Computed values

Au3Ag3Al2 [P-62m] by PET-OMAD-S (machine-learned potential) -> enthalpy of formation -0.2 eV/atom
Zr3IrN [Cmcm] by r²SCAN -> enthalpy of formation -1.3 eV/atom